## MoSe2 (0001)/BeTe (110) heterointerface
r²SCAN+rVV10 with HSE06 band edges results
valence offset (film less substrate): 0.16 eV
conduction offset (film less substrate): -0.82 eV

## ZnHfF6 in I4/m, no spin
r2SCAN results
volume: 15.7 Å³/atom

## MgAuZn4 in Cmcm
r2SCAN results
calculated band gap with spin-orbit coupling: 0.00 eV

## Li2PbPdCl8 in P-1
HSE06 results
calculated band gap: 1.49 eV

## Fm-3m NiSi2(111) on Pnma SrCaGe(100)
r²SCAN+rVV10 results
shortest distance across: 2.61 Å
interface dipole: 2.52 eV

## Pb2Zn2SeSTe2 in Pm
PBEsol results
remark: doubtful
static permittivity: 21.5

## Ba7AgSb2O2 in I4/mmm
r²SCAN+rVV10 results
net moment: 0.00 μB/atom

## CoAsTe(001) in P2_13, 8.9 Å film
HISS results
calculated smallest direct gap: 1.364 eV

## TaAu in Cmcm
r²SCAN+rVV10 results
volume: 17.2 Å³/atom

## NbNS in P2_13
r²SCAN+rVV10 results
energy of formation: -1.10 eV/atom

## NaLiTa2S4 in P-3m1, neutral Li-site vacancy, 72-atom cell, from the pure elements
LDA results
remark: doubtful: it includes the strain energy of another functional's geometry
defect formation energy: 1.67 eV

## K2BiScTe4 in P2/m
r²SCAN+rVV10 results
remark: without LO-TO splitting
top optical phonon: 207 cm-1

## SrAgBiS3 in P2_1/m
r²SCAN+rVV10 shifted to the HSE06 gap results
refractive index at 589 nm (at 30° from a): 2.99
refractive index at 589 nm (at 16° from c): 3.08
refractive index at 589 nm (along b): 3.13

## SrZrPd2Sb2 in P-3m1, 121Sb Mössbauer spectrum
r2SCAN results
isomer shift against InSb (Sb): 1.71 mm/s
quadrupole coupling (Sb): 1.77 mm/s
field gradient Vzz (Sb): -4.03 ×10²¹ V/m²
field gradient's asymmetry (Sb): 0.00

## chalcopyrite CdSnP2, +3% shear strain between [110] and [001]
PBEsol results
lowest optical phonon at the zone centre (negative if imaginary): 56.07 cm⁻¹

## ZnMnIrO6 in P-31c, at 300 K
r²SCAN+U results
lattice thermal conductivity (a): 10 W/(m K)
lattice thermal conductivity (b): 10 W/(m K)
lattice thermal conductivity (c): 5.0 W/(m K)

## CdRhF6 in R-3, on the lattice of HgRhF6
r2SCAN results
largest spin moment on one atom: 0.646 μB

## cubic Sc2O3 in Ia-3, Sc-site vacancy paired with F incorporated on the O sublattice
r2SCAN results
remark: the host may rearrange around F_O–v_Sc(+1)
binding energy (positive if they attract) (F_O(+1) + v_Sc(0) → F_O–v_Sc(+1)): 0.82 eV

## MgZrNi2Sb2 in I-42d
r2SCAN results
shear modulus: 71.0 GPa
Young's modulus: 176 GPa
Poisson ratio: 0.24
density: 7.05 g/cm³
hydrostatic bulk modulus: 112 GPa
universal anisotropy index: 0.02

## KLi2NpBr6 in R3
r²SCAN+U results
site moments (Np): 3.79 μB

## La5PdSe4 in I4/mmm
r2SCAN results
resistivity at 300 K of a square wire 8 nm wide in r2SCAN, with any correction for spin-orbit coupling: 63.6 μΩ cm
Drude lifetime of the electrons at 300 K in r2SCAN, with any correction for spin-orbit coupling: 8.5 fs
phonon-limited resistivity at 77 K by Ziman's formula in r2SCAN, with any correction for spin-orbit coupling: 13.12 μΩ cm
plasma energy in r2SCAN, with any correction for spin-orbit coupling: 3.05 eV
rise of the phonon-limited resistivity with temperature at 300 K in r2SCAN, with any correction for spin-orbit coupling: 0.343 % per K
ratio of the highest to the lowest resistivity by direction: 4.22

## LaFeGe in I4_1md
r2SCAN results
remark: not the ground state
volume: 22.8 Å³/atom

## a-Te-Ge-As (25 at.% Ge and 15 at.% As, balance Te)
r²SCAN with HSE06's shift results
remark: a learned potential made the glass; this method failed a lab check: Tauc gap, between like materials
calculated Tauc gap: 0.665 eV

## Ga2S3 in Imm2, Ga-on-S antisite, site 4d at 0 0.33 0.24, in the growth that favours it most
r²SCAN with HSE06 band edges results
remark: further charges may be stable
formation energy with Fermi level in mid gap: 2.64 eV